Crystal & Symmetry & Case & Functional & Remark & Result & measured \\
\hline
Ba$_{2}$ZnSb$_{2}$ & Ibam & diffusion of interstitial antimony, path: the easiest & HSE06 on a learned potential's paths & - & migration barrier E$_{m}$ 0.48 eV & - \\
ordered ferroelectric HfZrO$_{4}$ & - & diffusion of interstitial sulfur, q=-2 & DFT-r2SCAN & In r2SCAN a form with the displaced host atom further from the guest, or the host further rearranged, lies up to 0.2 eV below the lowest compact form & barrier to migration along the (0 1 0) plane 1.27 eV; upper bound for the barrier height of long-range 3-D migration 2.40 eV & - \\
monoclinic HfO$_{2}$ & - & diffusion of interstitial sulfur, q=+2 & DFT-r2SCAN & - & barrier to migration along the (1 0 0) plane 2.49 eV; upper bound for the barrier height of long-range 3-D migration 3.15 eV & - \\
zinc-blende ZnSe & - & vacancy-mediated gallium diffusion on the zinc sublattice, q=-1 & DFT-HSE06 & - & barrier to long-range migration in three dimensions 1.69 eV; highest transition state energy for dopant hopping 1.69 eV & - \\
MgPd7Cu4 & P-1 & Pd migration by the vacancy mechanism, path: the easiest & r2SCAN on a learned potential's paths & - & migration barrier E$_{m}$ 0.79 eV & - \\
zinc-blende BN & - & diffusion of interstitial aluminum, q=+3 & DFT-r2SCAN & this method missed its lab check & E$_{mig}$ for diffusion in three dimensions 2.57 eV & - \\
bixbyite Y$_{2}$O$_{3}$ & - & diffusion of interstitial helium, q=0 & DFT-HSE06 & - & barrier to long-range migration in three dimensions 0.82 eV & - \\
LaAlO3 & - & O migration by the vacancy mechanism, rhombohedral, charge +2 & DFT-r2SCAN & not checked against measurements & migration energy for a nearest-neighbour jump of 2.68 Å 0.68 eV & - \\
α-quartz GeO$_{2}$ & - & vacancy-mediated sulfur diffusion on the oxygen sublattice, q=0 & DFT-HSE06 & The program warned of excitonic_instability at the lowest form or on the highest hop, so an electronic state may not be the lowest; At the highest saddle the closed shell isn't the lowest electronic state & E$_{m}$ along [0 0 1] 3.73 eV & - \\
WS2 & - & Fe migration by the interstitial mechanism, bulk 2H, charge +1, unpaired electrons: 3 & DFT-HSE06 & this method missed its lab check & hopping barrier within the (0 0 1) plane 0.39 eV & - \\
NiSi2 & Fm-3m & Ti migration by the vacancy mechanism, fluorite-type, on Ni's site, paired with a vacancy of Ni & DFT-r2SCAN & In r2SCAN the search met a form with two or more host atoms on other elements' sites, 1.3 eV under the path's top; The r2SCAN search in 96 sites also met a path whose top is at only about 2.2 eV & barrier to migration along, but not necessarily only along, [1 0 1] 2.87 eV; highest transition state energy for dopant hopping 2.62 eV & - \\
InGaAs2 & - & P migration by the interstitial mechanism, ordered zinc-blende, charge +1 & DFT-HSE06 & - & hopping barrier within the (0 0 1) plane 0.84 eV & - \\
zinc-blende GaP & - & diffusion of interstitial tungsten, q=0 & RPA+ on HSE06's orbitals & If the spin changes on the way, to 2 unpaired electrons, the barrier in r2SCAN in the smaller cell could be as low as 2.00 eV; If the spin changes on the way, to 4 unpaired electrons, the barrier in r2SCAN could be as low as 1.76 eV; If the spin changes on the way, to 4 unpaired electrons, the barrier in HSE06 could be as low as 1.84 eV & E$_{mig}$ for diffusion in three dimensions 2.38 eV & - \\
rhombohedral YOF & - & diffusion of interstitial helium, q=0 & DFT-r2SCAN & - & barrier to migration along the (0 0 1) plane 1.81 eV; upper bound for the barrier height of long-range 3-D migration 1.92 eV & - \\
diamond-cubic Si & - & vacancy-mediated selenium diffusion on the silicon sublattice, q=0, unpaired electrons: 2 & RPA+ on HSE06's orbitals & If the spin changes on the way, to 0 unpaired electrons, the barrier in r2SCAN could be as low as 2.00 eV; If the spin changes on the way, to 0 unpaired electrons, the barrier in HSE06 could be as low as 2.01 eV; HSE06's own value at that k-point differs by 0.33 eV from that with the cell's usual sampling, so the defect's levels disperse or its state differs; The program warned of gap_may_close and lost_moment; this method missed its lab check & E$_{mig}$ for diffusion in three dimensions 2.09 eV & - \\
GaAs & F-43m & Hf migration by the vacancy mechanism, zinc-blende, on Ga's site, paired with a vacancy of Ga, charge -2 & DFT-r2SCAN & - & barrier to long-range migration in three dimensions 1.94 eV; highest transition state energy for dopant hopping 0.49 eV & - \\
zircon-type HfSiO$_{4}$ & - & diffusion of interstitial nitrogen, q=-3 & DFT-r2SCAN & this method missed its lab check & E$_{m}$ along [0 1 0] 1.64 eV & - \\
BAs & - & Hf migration by the interstitial mechanism, zinc-blende, charge +2 & CCSD(T) embedded in RPA+ & r2SCAN's value in the smaller cell, where this and the later corrections are taken, differs from the larger cell's by 0.24 eV; The region's orbitals weren't clearly set apart from the rest in both structures, so the two regions may not be alike; The program warned of embedding_orbital_count_uncertain; this method missed its lab check & E$_{mig}$ for diffusion in three dimensions 2.48 eV & - \\
3C-SiC & - & diffusion of interstitial hafnium, q=+4 & CCSD(T) embedded in RPA+ & r2SCAN's value in the smaller cell, where this and the later corrections are taken, differs from the larger cell's by 0.23 eV; HSE06's own value at that k-point differs by 0.38 eV from that with the cell's usual sampling, so the defect's levels disperse or its state differs; this method missed its lab check & E$_{mig}$ for diffusion in three dimensions 2.40 eV & - \\
rutile SnO$_{2}$ & - & tin vacancy diffusion, q=-4 & CCSD(T) embedded in RPA+ & In 72 sites r2SCAN's value is 2.70 eV, so it may not be converged with the cell's size; r2SCAN's value in the smaller cell, where this and the later corrections are taken, differs from the larger cell's by 0.26 eV; not checked against measurements & migration energy for a nearest-neighbour jump of 3.20 Å 2.48 eV & - \\
diamond-cubic C & - & diffusion of interstitial gallium, q=+1 & CCSD(T) embedded in RPA+ & In earlier runs, with structures that HSE06 relaxed itself, its barrier was 3.43 eV, so r2SCAN's may not suit this or the later methods; The program warned of embedding_orbital_count_uncertain & E$_{m}$ along [0 1 1] 3.42 eV & - \\
hexagonal La$_{2}$O$_{3}$ & - & diffusion of interstitial lithium, q=+1 & DFT-r2SCAN & The lowest form's or the saddle's largest moves, in the smaller cell and then in HSE06, add up to over 0.8 Å, so HSE06's value is less sure; this method missed its lab check & hopping barrier within the (0 0 1) plane 0.35 eV & - \\
bixbyite Sc$_{2}$O$_{3}$ & - & diffusion of interstitial platinum, q=0 & DFT-r2SCAN & - & barrier to long-range migration in three dimensions 1.18 eV & - \\
zinc-blende InP & - & diffusion of interstitial antimony, q=+3 & CCSD(T) embedded in RPA+ & - & E$_{mig}$ for diffusion in three dimensions 0.89 eV & - \\
monoclinic ZrO$_{2}$ & - & diffusion of interstitial gallium, q=+1 & DFT-r2SCAN & this method missed its lab check & E$_{m}$ along [1 0 1] 2.65 eV & - \\
Sr$_{2}$MgS$_{3}$ & Pnma & diffusion of interstitial magnesium, ion charge: 2, path: the easiest & r2SCAN on a learned potential's paths & - & migration barrier E$_{m}$ 0.65 eV & - \\
diamond-cubic Ge & - & diffusion of interstitial cobalt, q=+1, unpaired electrons: 2 & DFT-HSE06 & The search reached its limit of time before it had tried every likely hop, so a lower path is likelier than usual & barrier to long-range migration in three dimensions 0.45 eV & - \\
rock-salt MgO & - & vacancy-mediated nitrogen diffusion on the oxygen sublattice, q=-1 & DFT-HSE06 & this method missed its lab check & E$_{mig}$ for diffusion in three dimensions 5.25 eV & - \\
fcc Al & - & vacancy-mediated germanium diffusion on the aluminum sublattice & DFT-r2SCAN & - & barrier to long-range migration in three dimensions 0.81 eV; highest transition state energy for dopant hopping 0.47 eV; Q$_{d}$ 1.45 eV; formation energy of a vacancy 0.79 eV; solute-vacancy binding energy (positive = attractive) 0.15 eV & Al (phase not stated): activation energy of diffusion 28.98 kcal/mol (single crystal, for Ge, 674 to 926 K, radioactive tracer) \\
rhombohedral Sb2Te3 & R-3m & Sb migration by the vacancy mechanism, charge: 3, path: the easiest & HSE06 on a learned potential's paths & - & migration barrier E$_{m}$ 1.18 eV & - \\
rhombohedral LiTaO$_{3}$ & - & diffusion of interstitial phosphorus, q=+3 & DFT-HSE06 & - & barrier to migration along the (0 0 1) plane 3.60 eV & - \\
β-Ga$_{2}$O$_{3}$ & - & diffusion of interstitial chlorine, q=+1 & DFT-r2SCAN & this method missed its lab check & E$_{m}$ along [0 1 0] 0.29 eV & - \\